Simulation summary

We ran r²SCAN on Ca8In2Sn in No. 12 and found that its Ca–In nearest-neighbor distance is 3.21 Å and its Ca–Sn nearest-neighbor distance is 3.23 Å.